Computed values

formula	space group	functional	remark	result
Y2NiBiO7	Imma	PBE+U	another spin order may be lower	total magnetic moment per formula unit 1.00 μB
Ag2 K2 Pa1 Se4	C2/m, no. 12	r2SCAN+rVV10	-	magnetic moment per formula unit 0.00 μB
cesium hexafluoroiridate(IV)	P-3m1, no. 164	DFT-PBEsol	other calculations of this phase find no net moment	magnetic moment 1.00 μB/formula unit
Ca2 O6 Ru1 Zr1	I4/m, no. 87	DFT-PBE	another spin order may be lower	magnetic moment per formula unit 2.00 μB
tetragonal BaFe2As2	I4/mmm	DFT-PBE	-	magnetic moment per formula unit 0.00 μB
In1 Na1 Se2	I-42d, no. 122	DFT-PBEsol	-	net magnetic moment 0.00 μB/formula unit
C₆H₁₆Cl₆N₄O₄Re	P-1, no. 2	r2SCAN+rVV10	-	net magnetic moment 3.00 μB/formula unit
C1 Ti1 V1	I-42d, no. 122	DFT-PBEsol	-	magnetic moment per formula unit 0.00 μB
Ge1 O6 Sr3	Pbcn, no. 60	DFT-r2SCAN	-	net magnetic moment 0.00 μB/formula unit
Ca2 Fe2 Na1 O5	P1, no. 1	r2SCAN+U	-	total spin moment 0.00 μB/formula unit
K2 Np1 O6 Sc2	C2/m, no. 12	DFT-r2SCAN	-	total magnetic moment 0.00 μB per formula unit
cupric oxide	Cc, no. 9	r2SCAN+U	-	total magnetic moment 0.00 μB/formula unit
NaCl-type rubidium hydride	-	r2SCAN+rVV10	-	M_tot per f.u. 0.00 Bohr magnetons
Ir1 Mo1 Ti2	Fm-3m, no. 225	DFT (LDA)	-	magnetic moment 0.00 μB/formula unit
Co3 Ga4 Mn1	Cm, no. 8	DFT-r2SCAN	the magnetic order is undecided	net moment per formula unit 7.3 μB
Ba2 Nb1 S6 Ti1	P-3m1, no. 164	r2SCAN+rVV10	-	total magnetic moment 0.00 μB per formula unit
Cu1 I4 Mn1	I-4, no. 82	r2SCAN+U+rVV10	-	total spin moment 4.00 μB/formula unit
Co3 Te4	Fd-3m, no. 227	DFT-r2SCAN	the magnetic order is undecided	magnetic moment 0.00 μB/formula unit
Ca1 Cd1 Ge1	P-62m, no. 189	DFT-r2SCAN	-	magnetic moment 0.00 μB/formula unit
CsRbNiBr5	Imm2	DFT-r2SCAN	another spin order may be lower	M_tot per f.u. 1.00 Bohr magnetons
Ba3Yb2O5Cl2	I4/mmm	r2SCAN+rVV10	the magnetic order is undecided	total spin moment 0.00 μB/formula unit
Ca2 Ir1 O6 Ru1	P2₁/c, no. 14	DFT-r2SCAN	the magnetic order is undecided	total spin moment per formula unit 3.0 μB
Pt3 V1	Fmmm, no. 69	rSCAN	another spin order may be lower	magnetic moment per formula unit 1.04 μB
L10 NiFe	P4/mmm, no. 123	DFT-PBEsol	-	magnetic moment 3.20 μB/formula unit